K$_2$AgNbS$_4$ (No. 70) was studied in r²SCAN+rVV10, where its calculated energy gap equals 2.40 eV.